{"compound": "3R-MoS2", "space_group": "R3m", "method": "SevenNet-0+D3(BJ) (machine-learned potential)", "lowest q = 0 optical phonon frequency ν_opt (minus sign if imaginary) [cm⁻¹]": 232.7}
{"compound": "tetragonal Sr4YIn5", "space_group": "No. 123", "method": "DFT (r2SCAN)", "average Sr Bader charge [e]": 1.28, "average Y Bader charge [e]": 1.46, "average In Bader charge [e]": -1.31}
{"compound": "tetragonal Ag2MgSnS4", "space_group": "No. 82", "system": "n-type conduction", "method": "HSE06 with spin–orbit coupling", "maximum power factor per unit relaxation time (PF/τ) at 300 K [×10¹⁰ W/(m K² s)]": 1.9, "maximum power factor per unit relaxation time (PF/τ) at 600 K [×10¹⁰ W/(m K² s)]": 5.1, "maximum power factor per unit relaxation time (PF/τ) at 900 K [×10¹⁰ W/(m K² s)]": 9.0}
{"compound": "tetragonal CrZn2Ga", "space_group": "No. 123", "method": "DFT (r2SCAN)", "Fermi-level density of states [per eV per atom]": 0.28}
{"compound": "rock-salt LaO", "method": "DFT (r2SCAN)", "shear modulus of elasticity [GPa]": 65.9, "Young's modulus [GPa]": 170, "Poisson's ratio (μ)": 0.29, "density [g/cm³]": 7.54, "B [GPa]": 135, "universal anisotropy index A^U": 0.53}
{"compound": "rhombohedral GaCr3VSe8", "space_group": "No. 160", "method": "DFT (r2SCAN)", "density [g/cm³]": 5.39}
{"compound": "tetragonal Mo3Al2GeSi3", "space_group": "No. 107", "method": "r²SCAN+rVV10", "density [g/cm³]": 6.50, "energy above the convex hull of competing phases [meV atom⁻¹]": 74, "E_coh [eV atom⁻¹]": 5.22, "density of states at the Fermi energy [per eV per atom]": 0.47}
{"compound": "tetragonal Ba8HfTi7O24", "space_group": "No. 107", "system": "n-type conduction", "method": "r²SCAN with spin–orbit coupling", "thermopower S with 1e+18 carriers/cm³ at 600 K [μV/K]": -589, "thermopower S with 1e+19 carriers/cm³ at 600 K [μV/K]": -391, "thermopower S with 1e+20 carriers/cm³ at 600 K [μV/K]": -194, "thermopower S with 1e+21 carriers/cm³ at 600 K [μV/K]": -47}
{"compound": "monoclinic C3H3ClN2O3", "space_group": "No. 11", "method": "DFT (LDA)", "calculated E_g [eV]": 3.28}
{"compound": "amorphous Sb25Ge13Se37Te25", "method": "r²SCAN+rVV10", "remark": "a learned potential made the glass; its conductivities tend to be high", "Cahill-Pohl minimum thermal conductivity at 300 K [W/mK]": 0.24, "Cahill–Pohl κ_min(T → ∞) [W/mK]": 0.25, "longitudinal sound velocity [km/s]": 2.19, "transverse sound speed c_T [km/s]": 1.16}
{"compound": "CuAu-ordered CuAlSe2", "space_group": "No. 115", "method": "r²SCAN with spin–orbit coupling", "intrinsic σ/τ at 900 K [×10¹⁸ per Ω m s]": 0.00046}
{"compound": "tetragonal Y8Sc", "space_group": "No. 139", "method": "DFT (r2SCAN)", "logarithmic derivative of the magnetic moment with respect to volume": 1.25, "B [GPa]": 38.9}
{"compound": "monoclinic Mn6(PO4)4·H2O", "space_group": "No. 9", "method": "r²SCAN+U", "largest on-site spin moment (sphere-integrated) [μ_B]": 4.28, "avg. spin splitting (VBM − 1 eV to VBM) [eV]": 0.017, "mean spin-splitting energy over the first 1 eV of the unoccupied bands [eV]": 0.023, "altermagnetic stabilisation energy, min E_other − min E_AM [meV per magnetic atom]": -0.3}
{"compound": "orthorhombic Zn5Al3", "space_group": "No. 65", "system": "(010) surface plane, outermost layer half a layer of Zn2Al2, subsurface Zn3Al", "method": "DFT (r2SCAN)", "outward displacement of the outermost Zn atoms relative to the slab centre [Å]": -0.27, "outward displacement of the outermost Al atoms relative to the slab centre [Å]": -0.16}
{"compound": "zinc-blende SiGe", "space_group": "F-43m", "system": "B on Si's site next to a vacancy of Ge, an ordered alloy", "method": "hybrid DFT (HSE06)", "remark": "B_Si–v_Ge(0) can rearrange into a lower defect; shallow levels aren't counted", "highest charge state in which the defect is stable [e]": 0}
{"compound": "tetragonal Ba3Hf2Se7", "space_group": "No. 139", "method": "r²SCAN with spin–orbit coupling", "remark": "The undoped crystal's own electrons and holes change the coefficient by 10 μV/K or more up to 10¹⁸ per cm³ at 600 K and up to 10¹⁹ at 900 K, and the second set's often at heavier doping and lower temperature too. Those values, of which some even have their sign reversed, hang on the gap, and on giving electrons and holes the same relaxation time. r2SCAN usually makes a gap too narrow. HSE06 gives these bands a gap of 0.94 eV", "intrinsic electrical conductivity in the a direction divided by the relaxation time at 300 K [×10¹⁸ per Ω m s]": 3.1e-05, "intrinsic electrical conductivity in the a direction divided by the relaxation time at 600 K [×10¹⁸ per Ω m s]": 0.035, "intrinsic electrical conductivity in the a direction divided by the relaxation time at 900 K [×10¹⁸ per Ω m s]": 0.47, "intrinsic c-axis conductivity per unit relaxation time (σ_c/τ) at T = 300 K [×10¹⁸ per Ω m s]": 7.2e-06, "intrinsic c-axis conductivity per unit relaxation time (σ_c/τ) at T = 600 K [×10¹⁸ per Ω m s]": 0.0036, "intrinsic c-axis conductivity per unit relaxation time (σ_c/τ) at T = 900 K [×10¹⁸ per Ω m s]": 0.030}
{"compound": "RbAuGeS3", "space_group": "C2/m", "method": "r²SCAN+rVV10", "Rb 4p electron count per atom (filled states)": 6.0, "centre of gravity of the occupied Rb 4p states with respect to the top of the valence band [eV]": -10.57, "Au 5d electron count per atom (filled states)": 9.6, "centre of gravity of the occupied Au 5d states with respect to the top of the valence band [eV]": -2.98, "Ge 4s electron count per atom (filled states)": 1.2, "centre of gravity of the occupied Ge 4s states with respect to the top of the valence band [eV]": -10.04}
{"compound": "Zr2GeO6", "space_group": "C2/c", "method": "r²SCAN+rVV10", "density [g/cm³]": 6.03, "energy above the convex hull of competing phases [meV atom⁻¹]": 2, "E_coh [eV atom⁻¹]": 6.86}
{"compound": "tetragonal CS2", "space_group": "No. 136", "method": "r²SCAN+D3(BJ)", "Voigt–Reuss–Hill shear modulus [GPa]": 2.07, "Young's modulus (Voigt–Reuss–Hill average) [GPa]": 5.52, "stiffness matrix element C11 [GPa]": 5.99, "stiffness matrix element C12 [GPa]": 4.79, "stiffness matrix element C13 [GPa]": 4.82}
{"compound": "shandite-type Rh3Pb2Se2", "method": "DFT (r2SCAN)", "C11 [GPa]": 162, "C12 [GPa]": 69.9, "C13 [GPa]": 58.2, "C33 [GPa]": 120, "C44 [GPa]": 42.3, "C14 [GPa]": -5.2}
{"compound": "Ge3Si", "space_group": "P3", "system": "neutral Si vacancy (site 2 of 3), 72-atom cell, Ge-rich", "method": "AM05", "remark": "doubtful: it includes the strain energy of another functional's geometry", "E_form [eV]": 2.12}
{"compound": "orthorhombic FrK4Cl5", "space_group": "No. 71", "method": "r²SCAN+rVV10", "m_e* along a [m₀]": 0.41, "effective mass of electrons along the crystallographic b axis [m₀]": 0.44, "effective electron mass in the c direction [m₀]": 0.50}
{"compound": "monoclinic Ta4BTe5", "space_group": "No. 12", "method": "DFT (r2SCAN)", "intraband plasma frequency [eV]": 2.38, "rms Fermi velocity ⟨v_F²⟩^(1/2) [×10⁵ m/s]": 4.32, "λ × ρ_0 [×10⁻¹⁶ Ω m²]": 40.1, "ħω_p,min [eV]": 1.19, "highest plasma frequency ω_p in any direction [eV]": 3.75, "ρλ along the most favorable axis [×10⁻¹⁶ Ω m²]": 17.8}
{"compound": "tetragonal BaAg2BiP", "space_group": "No. 129", "method": "r²SCAN+rVV10", "400–700 nm absorption cross section per volume of a sphere in water in the small-particle limit [μm²/μm³]": 13, "700–1350 nm absorption cross section per volume of a sphere in water in the small-particle limit [μm²/μm³]": 10}
{"compound": "R-3c Ga2O3(0001) on P4bm Ba2TiSi2O8(100)", "method": "r²SCAN+rVV10", "ideal work of separation [J m-2]": 1.19, "minimum interfacial distance [Å]": 1.83, "interface dipole Δ [eV]": 0.771}
{"compound": "tetragonal La4O3", "space_group": "No. 139", "method": "MACE-MPA-0 (machine-learned potential)", "E_form [eV atom⁻¹]": -2.55}
{"compound": "monoclinic AgCdInSe3", "space_group": "No. 8", "system": "Y_Cd defect, in the growth that favours it most", "method": "r²SCAN+rVV10 with HSE06 band edges", "formation energy at the VBM for charge state +1 [eV]": 0.74, "formation energy at the VBM for charge state 0 [eV]": 1.47}
{"compound": "monoclinic In2GaAlP3Bi", "space_group": "No. 8", "method": "DFT (LDA)", "lowest q = 0 optical phonon frequency ν_opt (minus sign if imaginary) [cm⁻¹]": 50.48}
{"compound": "monoclinic NbRu3O8", "space_group": "No. 12", "method": "DFT (r2SCAN)", "near-Fermi-level density of states (DOS, window half-width ≈ 0.4 eV) [states/eV per atom]": 0.656}
{"compound": "tetragonal Ni2Sc3B2N3", "space_group": "No. 139", "method": "DFT (r2SCAN)", "N 2p electron count per atom (filled states)": 4.2, "N 2p-band center vs. E_F (occupied states) [eV]": -4.67}
{"compound": "BaCoGe2", "space_group": "Cmcm", "method": "DFT (r2SCAN)", "Ba 5d projected DOS at the Fermi level (states/eV per Ba atom)": 0.28, "Co 3d projected DOS at the Fermi level (states/eV per Co atom)": 0.57, "Ge 4s projected DOS at the Fermi level (states/eV per Ge atom)": 0.019, "Ge 4p projected DOS at the Fermi level (states/eV per Ge atom)": 0.31}
{"compound": "orthorhombic BaCuInS3", "space_group": "No. 63", "method": "DFT (r2SCAN)", "convex hull distance ΔE_hull [meV atom⁻¹]": 46, "E_coh [eV atom⁻¹]": 4.07, "density [g/cm³]": 5.13}